ZrAl2B28 in P1 by DFT-r2SCAN => electrons per atom (filled shells, Zr 4d) 2.8, band centre from the valence band top (filled shells, Zr 4d) -3.65 eV, electrons per atom (filled shells, Al 3p) 1.3, band centre from the valence band top (filled shells, Al 3p) -8.39 eV, electrons per atom (filled shells, B 2p) 2.4, band centre from the valence band top (filled shells, B 2p) -5.89 eV
Ga4PbCaO8 in No. 44 by DFT-r2SCAN => energy above hull 19 meV/atom, cohesive energy 4.92 eV/atom, density 5.69 g/cm³, formation energy with spin-orbit coupling -2.112 eV/atom
YLaTe3 in No. 63, N atom occupying a Te lattice site, site 4c at 0 0.91 0.25, in the growth that favours it most by r²SCAN+rVV10 with HSE06 band edges => formation energy with Fermi level in mid gap 1.34 eV
Ni2Si3 in P63/mmc, (10-13) surface, ending in Ni over NiSi by DFT-r2SCAN => work function 4.51 eV
Ti2Hf3GeO12 in No. 88 by DFT-r2SCAN => electronic permittivity 5.03, lowest optical vibration at Γ 41 cm⁻¹, highest vibration at Γ, with the longitudinal shift 830 cm⁻¹
Os2BaAs2 in No. 139 by DFT-r2SCAN => volume 21.7 Å³/atom
FeLiHP2O7 in No. 2, 57Fe Mössbauer spectrum by DFT-r2SCAN => isomer shift against α-iron (Fe) 1.17 mm/s, quadrupole splitting (Fe) 2.44 mm/s, field gradient Vzz (Fe) 14.4 ×10²¹ V/m², field gradient's asymmetry (Fe) 0.33, spin moment in atomic sphere (Fe) 3.39 μB
Ga2Ir4La3 in No. 12 by DFT-r2SCAN => bulk modulus 114 GPa